{"compound": "beta-NaGaO2", "system": "native oxygen interstitial (O(i)), under the most favorable growth conditions for the defect", "method": "r²SCAN with HSE06 band edges", "formation energy with the Fermi level at midgap [eV]": 2.52}
{"compound": "amorphous AlO (atomic ratio Al:O = 40:60)", "system": "gold on the aluminum site (Au(Al)), mean value for the sites sampled", "method": "HSE06", "remark": "this method failed its lab check; a learned potential made the glass", "(0/−1) defect level above the top of the valence band [eV]": 2.41, "(0/−1) defect level below the bottom of the conduction band [eV]": 3.06, "(−1/−2) defect level above the top of the valence band [eV]": 2.88, "(−1/−2) defect level below the bottom of the conduction band [eV]": 2.58, "(0/−2) defect level above the top of the valence band [eV]": 2.64, "(0/−2) defect level below the bottom of the conduction band [eV]": 2.82}
{"compound": "lanthanum iron palladium arsenide La2FePd3As4", "space_group": "No. 115", "method": "r2SCAN", "cell volume per atom [Å^3/atom]": 19.5}
{"compound": "gallium aluminum sulfide GaAlS3", "space_group": "No. 36", "method": "r²SCAN and r²SCAN+rVV10", "maximum polar LO phonon wavenumber [cm⁻¹]": 468}
{"compound": "Sc6CBi2", "space_group": "No. 225", "method": "r2SCAN", "real permittivity ε′ at 633 nm": 4.2, "optical dielectric constant (imaginary part, 633 nm)": 10}
{"compound": "barium lithium gold arsenide Ba2LiAuAs2", "space_group": "No. 187", "system": "biaxial ε∥ = +2%, (10-10) plane", "method": "PET-OMat-S (machine-learned potential)", "lowest zone-center optical phonon frequency (negative if imaginary) [cm⁻¹]": 55.48}
{"compound": "lanthanum ruthenium silicide La2RuSi3", "space_group": "No. 69", "method": "r2SCAN", "nearest-neighbour bond length d(Ru–Si) [angstrom]": 2.38, "nearest-neighbour bond length d(La–Ru) [angstrom]": 3.19, "nearest-neighbour bond length d(La–Si) [angstrom]": 3.20}
{"compound": "rubidium gallium titanium chloride Rb2GaTiCl6", "space_group": "No. 12", "method": "r²SCAN+U+rVV10", "magnetic moment per atom [Bohr magnetons per atom]": 0.00}
{"compound": "amorphous HfTaSiOx (Hf:Ta:Si = 66:21:13)", "method": "r²SCAN+rVV10", "remark": "a learned potential made the glass", "ρ [g cm⁻³]": 7.976, "modulus of elasticity in tension [GPa]": 117.460, "mean coordination of the cations": 5.859, "average bond length [angstrom]": 2.037, "energy of formation [eV atom⁻¹]": -3.444}
{"compound": "Cd(0001)/polar orthorhombic hafnia-type HfO2(110) interface", "method": "r²SCAN+rVV10", "interfacial spacing d [angstrom]": 2.56}
{"compound": "Yb2O2(SO4)", "space_group": "No. 15", "method": "r2SCAN", "net magnetization [T]": 0.23}
{"compound": "ordered Ta0.5Nb0.5S2", "space_group": "No. 6", "method": "r²SCAN+rVV10", "nearest-neighbour bond length d(Ta–S) [angstrom]": 2.46, "nearest-neighbour bond length d(Nb–S) [angstrom]": 2.48}